First-principles data

At the r2SCAN+rVV10 shifted to the HSE06 gap level, C<sub>18</sub>H<sub>8</sub>N<sub>4</sub>O<sub>2</sub> in C2/m shows an onset of direct absorption at 1 per μm of 3.27 eV, a computed onset above band gap of 0.48 eV, an onset of direct absorption at 10 per μm of 3.59 eV, a direct absorption at 589 nm of 0.00 per μm and an efficiency of an ideal solar cell 0.5 μm thick by direct absorption of 3.5 %.

According to r2SCAN+rVV10 shifted to the HSE06 gap, Ra<sub>2</sub>IBrF<sub>2</sub> in P4mm has an onset of direct absorption at 1 per μm of 5.81 eV, a computed onset above band gap of 0.17 eV, an onset of direct absorption at 10 per μm of 6.47 eV, a direct absorption at 589 nm of 0.00 per μm and an efficiency of an ideal solar cell 0.5 μm thick by direct absorption of 0.0 %.

At the r2SCAN+U shifted to the HSE06 gap level, MnLuF<sub>7</sub> in P2<sub>1</sub>/m shows an onset of direct absorption at 1 per μm of 4.87 eV, a computed onset above band gap of 0.14 eV, an onset of direct absorption at 10 per μm of 5.17 eV, a direct absorption at 589 nm of 0.00 per μm and an efficiency of an ideal solar cell 0.5 μm thick by direct absorption of 0.0 %.

According to r2SCAN shifted to the HSE06 gap, ZrZnO<sub>3</sub> in R-3c has an onset of direct absorption at 1 per μm of 5.42 eV, a computed onset above band gap of 0.06 eV, an onset of direct absorption at 10 per μm of 6.04 eV, a direct absorption at 589 nm of 0.00 per μm and an efficiency of an ideal solar cell 0.5 μm thick by direct absorption of 0.0 %.

According to r2SCAN+rVV10 shifted to the HSE06 gap, C<sub>5</sub>H<sub>6</sub>N<sub>2</sub>OSe in P2<sub>1</sub>/c has an onset of direct absorption at 1 per μm of 3.40 eV, a computed onset above band gap of 0.18 eV, an onset of direct absorption at 10 per μm of 3.48 eV, a direct absorption at 589 nm of 0.00 per μm and an efficiency of an ideal solar cell 0.5 μm thick by direct absorption of 1.6 %.

According to r2SCAN shifted to the HSE06 gap, K2NaBrF2 in P4/mmm has an onset of direct absorption at 1 per μm of 6.06 eV, a computed onset above band gap of 0.07 eV, an onset of direct absorption at 10 per μm of 6.73 eV, a direct absorption at 589 nm of 0.00 per μm and an efficiency of an ideal solar cell 0.5 μm thick by direct absorption of 0.0 %.

At the r2SCAN+rVV10 shifted to the HSE06 gap level, C<sub>14</sub>H<sub>14</sub>IN<sub>3</sub>O<sub>3</sub>S in P-1 shows an onset of direct absorption at 1 per μm of 4.23 eV, a computed onset above band gap of 0.62 eV, an onset of direct absorption at 10 per μm of 4.34 eV, a direct absorption at 589 nm of 0.00 per μm and an efficiency of an ideal solar cell 0.5 μm thick by direct absorption of 0.3 %.

At the r2SCAN shifted to the HSE06 gap level, ordered K<sub>1.5</sub>Na<sub>0.5</sub>ZnF<sub>4</sub> in P-3m1 shows an onset of direct absorption at 1 per μm of 7.12 eV, a computed onset above band gap of 0.03 eV, an onset of direct absorption at 10 per μm of 8.68 eV, a direct absorption at 589 nm of 0.00 per μm and an efficiency of an ideal solar cell 0.5 μm thick by direct absorption of 0.0 %.